r2SCAN predicts that BaNiAl4 in Cmcm has a volume of the unit cell (24 atoms) of 484.1 Å³ and a volume per atom of 20.17 Å³. PBE+U gives Gd2Pd7P4 in Pmn21 a volume of the unit cell (26 atoms) of 438.1 Å³.